Calculated properties

crystal  space group  functional  density of electronic states g(E) within roughly 0.4 eV on either side of the Fermi level [states/eV per atom]  highest zone-center phonon frequency of the computed cell [1/cm]
CaSrAu4  C2/m  PBEsol  0.332  183.1